Computed values

1. Al2Bi3Lu3N (Fmm2, No. 42): DFT (PBEsol) conventional cell volume 886.6 Å³, number of formula units Z 4, volume per atom 24.63 Å³
2. Ca3Ge7Si5O27 (P1): HSE06 hybrid DFT unit cell volume (42 atoms) 492.2 Å³
3. AgCu3Ni2Sn2 (Pmm2, No. 25): r2SCAN meta-GGA unit-cell volume 114.3 Å³, number of formula units Z 1
4. RbLiCl2 (Cmcm): r²SCAN+rVV10 volume of the conventional unit cell 416.6 Å³, number of formula units Z 4
5. BaO4SiSr (Pnma, No. 62): HSE06 hybrid DFT unit cell volume 488.6 Å³, number of atoms in the cell 28
6. Na2GaAlTe4 (I-42m): r²SCAN+rVV10 volume of the unit cell 457.0 Å³, number of formula units Z 2
7. Li3Mg4NaSb4 (P-43m, No. 215): r²SCAN+rVV10 conventional cell volume 299.6 Å³, number of formula units Z 1
8. Zr2Sb (I4/mmm): DFT (PBEsol) volume of the conventional unit cell 263.0 Å³, number of formula units Z 4, volume per atom 21.91 Å³